First-principles data

monoclinic Cu$_2$O$_2$Pb (C2/c, #15) by r²SCAN+D4 → volume of the unit cell 295.2 Å³, number of formula units Z 4
tetragonal Cu$_5$PdTi$_2$ (I4/mmm, #139) by HSE06 (remark: doubtful) → cell volume V (Z = 2) 223.0 Å³, volume per atom 13.94 Å³
PdHg (P63/mmc) by r2SCAN → cell volume V 72.92 Å³, number of atoms in the cell 4
monoclinic Br$_4$CdKTl (P2$_1$/m, #11) by r²SCAN+rVV10 → unit cell volume 474.5 Å³, number of atoms in the cell 14
triclinic AlIn$_2$Sr$_2$Zn (P1, #1) by PET-OMat-S (machine-learned potential) → conventional cell volume (Z = 1) 165.2 Å³
half-Heusler NiSbSc by MACE-MPA-0 (machine-learned potential) → conventional cell volume (12 atoms) 228.0 Å³
hexagonal MgMn$_6$Sn$_6$ (P6/mmm, #191) by r2SCAN → unit cell volume 248.0 Å³, number of formula units Z 1, volume per atom 19.08 Å³
rhombohedral Fe$_5$Ge$_2$ (R$\bar{3}$m, #166) by r2SCAN → unit cell volume (hexagonal axes) 257.7 Å³, number of formula units Z 3, volume per atom 12.27 Å³
hexagonal GeN$_2$Zn (P6$_3$/mmc, #194) by HSE06 → volume of the conventional unit cell (8 atoms) 109.3 Å³
monoclinic Sc$_2$Se$_3$ (P2$_1$/m, #11) by SCAN+rVV10 → unit cell volume 243.5 Å³, number of atoms in the cell 10
trigonal BaNi$_2$P$_2$Pa (P$\bar{3}$m1, #164) by r2SCAN → volume of the conventional unit cell 116.0 Å³, number of formula units Z 1, volume per atom 19.34 Å³
monoclinic Ge$_3$Rb$_2$Te$_5$ (C2/m, #12) by PBEsol → unit cell volume (20 atoms) 700.7 Å³, volume per atom 35.04 Å³